DFT results

Crystal; Symmetry; Case; Method; Remark; Result; measured
C11H17NO3; P1, no. 1; uniaxial strain ∥ [001]: +1.5%, transverse dimensions constant; rVV10; -; "average nearest-neighbor distance ⟨d_NN⟩ 1.164 angstrom; shortest bond length from H to its first coordination sphere 1.081 angstrom; longest H bond length in the first coordination shell 1.105 angstrom"; -
CuAuSe4; P21/m; -; r2SCAN shifted to the HSE06 gap; -; "refractive index n at 41° from [100] (λ = 589 nm) 3.45; refractive index along the b axis at 589 nm 4.57; n at 589 nm along the indicatrix axis 38° from the crystallographic c axis 5.03"; -
Cs2AgSb; Cmcm, no. 63; -; r2SCAN+rVV10; -; m_e* 0.47 m0; -
Mg2Si; Fm-3m; -; PBE0-1/3; -; "computed largest gap near E_F 1.578 eV; computed E_LUMO − E_HOMO 1.578 eV"; band gap 0.78 eV (antifluorite, indirect, extrapolated to 0 K, electrical measurements)
TlCoCl3 (thallium cobalt trichloride); P6_3/mmc, no. 194; (10-10) in-plane biaxial strain of -0.8%; r²SCAN; -; net magnetic moment μ 0.6 μ_B/atom; -
KLi2CrH6; Pnnm, no. 58; -; r²SCAN; -; net magnetic moment μ 0.0 μ_B/atom; -
Hg3Te2Br2; I213; holes; r2SCAN + spin-orbit coupling; -; "Seebeck coefficient at 900 K and a carrier concentration of 1e+18 cm⁻³ 823 μV/K; Seebeck coefficient at 900 K and a carrier concentration of 1e+19 cm⁻³ 625 μV/K; Seebeck coefficient at 900 K and a carrier concentration of 1e+20 cm⁻³ 426 μV/K; Seebeck coefficient at 900 K and a carrier concentration of 1e+21 cm⁻³ 228 μV/K"; -
BiInO3; Pnma; Bi vacancy; r2SCAN with HSE06 band edges; "further charges may be stable; The perfect crystal gains by a distortion that a defect or a carrier set off in another calculation, so it is probably unstable at 0 K, and these numbers are for the undistorted form"; "E(+1/-1) - E_VBM 0.83 eV; E_CBM - E(+1/-1) 2.86 eV; E(-1/-3) - E_VBM 0.93 eV; E_CBM - E(-1/-3) 2.76 eV"; -